DFT results

rhombohedral Sc<sub>2</sub>GaInN<sub>4</sub> (R3m, no. 160); CHGNet 0.3.0 (machine-learned potential); cell volume (hexagonal axes) 342.1 Å³; number of formula units Z 3
tetragonal Zn<sub>2</sub>MnBa<sub>2</sub>As<sub>2</sub>O<sub>2</sub> (I4/mmm, no. 139); DFT-r2SCAN; cell volume (Z = 2) 347.9 Å³